Simulation summary

At the r²SCAN level, Cu2S (space group P43212) shows a unit cell volume (Z = 4) of 174.2 Å³.
At the r²SCAN level, hexagonal NaMn2Te3 (space group P6_3/mmc, No. 194) shows a unit cell volume of 319.1 Å³ and a number of atoms in the cell of 12.
At the GAM level, hexagonal NbFeIr6 (space group P-6m2, No. 187) (remark: not the ground state) shows a unit cell volume of 116.1 Å³ and a number of atoms in the cell of 8.
According to HSE06, orthorhombic Sr2NiCuP2 (space group Amm2, No. 38) has a unit cell volume of 243.9 Å³ and a number of formula units Z of 2.
At the PBEsol level, monoclinic In2HfSiO7 (space group Cm, No. 8) shows a unit cell volume of 297.5 Å³ and a number of atoms in the cell of 22.
At the PBE level, hexagonal TaPtZn (space group P6_3/mmc, No. 194) shows a unit cell volume (6 atoms) of 93.78 Å³ and a volume per atom of 15.63 Å³.
According to revPBE, Co2Si (space group Pnma) has a unit cell volume (12 atoms) of 129.8 Å³.
At the r²SCAN level, tetragonal VCoPd6 (space group P4/mmm, No. 123) shows a unit cell volume (8 atoms) of 115.0 Å³.
At the PBE level, tetragonal Pb2SnS2Te (space group I4mm, No. 107) shows a unit cell volume of 368.6 Å³ and a number of atoms in the cell of 12.
At the PET-OMat-S (machine-learned potential) level, trigonal Cr2SiMoC4 (space group P3m1, No. 156) shows a unit cell volume of 90.51 Å³ and a number of formula units Z of 1.
At the SevenNet-0 (machine-learned potential) level, monoclinic TaV (space group P2_1/m, No. 11) shows a unit cell volume of 64.36 Å³ and a number of atoms in the cell of 4.
According to SevenNet-l3i5+D3(BJ) (machine-learned potential), rhombohedral InLiH2F2 (space group R3m, No. 160) has a unit cell volume (hexagonal axes) of 215.4 Å³ and a number of atoms in the cell of 18.
According to r²SCAN, Nb2Si (space group Pnma) has a unit cell volume (12 atoms) of 198.0 Å³.
At the EAM (force field) level, TaPt6Ni2 (space group C2/m) shows a unit cell volume of 256.4 Å³ and a number of formula units Z of 2.
According to PBEsol, monoclinic Ta2Nb4N3 (space group C2/m, No. 12) has a unit cell volume (18 atoms) of 236.8 Å³.
At the r2SCAN+U level, monoclinic Sr4Mn2O7 (space group P2_1/c, No. 14) shows a unit cell volume (26 atoms) of 368.2 Å³.
At the r²SCAN level, YMg4Pt2 (space group P42/mnm) shows a unit cell volume of 281.0 Å³, a number of atoms in the cell of 14 and a volume per atom of 20.07 Å³.
According to PBE, rhombohedral HfTaSi2 (space group R-3m, No. 166) has a unit cell volume (hexagonal axes) of 217.6 Å³, a number of atoms in the cell of 12 and a volume per atom of 18.14 Å³.
At the r²SCAN level, orthorhombic NaLiS (space group Pnma, No. 62) shows a unit cell volume (12 atoms) of 204.1 Å³.
According to r²SCAN, monoclinic Y2Ni6AlTl3 (space group C2/m, No. 12) has a unit cell volume of 409.2 Å³ and a number of formula units Z of 2.
At the HSE06 level, hexagonal TiRuGa (space group P-62m, No. 189) shows a unit cell volume of 130.8 Å³ and a number of atoms in the cell of 9.
According to PET-OMAD-S (machine-learned potential), tetragonal Ta8Rh2GaSn (space group P422, No. 89) has a unit cell volume of 206.5 Å³ and a number of formula units Z of 1.
At the PBEsol level, tetragonal Nb5Ta4Co (space group P4/mmm, No. 123) shows a unit cell volume of 168.1 Å³ and a number of atoms in the cell of 10.
At the r²SCAN level, cubic CaY2O4 (space group Fd-3m, No. 227) shows a unit cell volume of 884.8 Å³ and a number of formula units Z of 8.
At the HSE06+D3 level, SiS2-type beryllium bromide shows a unit cell volume (Z = 4) of 310.6 Å³ and a volume per atom of 25.88 Å³.
According to PBE, rhombohedral CaZnF2I2 (space group R-3m, No. 166) has a unit cell volume (hexagonal axes) of 627.2 Å³ and a number of formula units Z of 3.
At the PET-MAD-S 1.6 (machine-learned potential) level, rhombohedral LiTaS3 (space group R3c, No. 161) shows a unit cell volume (hexagonal axes, 30 atoms) of 569.0 Å³.
At the PBEsol level, orthorhombic Nb5Fe (space group Cmmm, No. 65) shows a unit cell volume of 194.4 Å³ and a number of atoms in the cell of 12.
At the r²SCAN level, Ba2SrSi2 (space group P4/mbm) shows a unit cell volume (Z = 2) of 353.6 Å³.
According to MACE-MPA-0 (machine-learned potential), trigonal ordered Ge0.5625Si0.4375 (space group P3m1, No. 156) has a unit cell volume (16 atoms) of 352.9 Å³.
At the rMS-RPBEl level, Sc2InAlC (space group P4/mmm) shows a unit cell volume of 86.93 Å³ and a number of formula units Z of 1.
According to optB86b-vdW, tetragonal titanium digermanide (space group I4/mmm, No. 139) has a unit cell volume of 96.57 Å³ and a number of formula units Z of 2.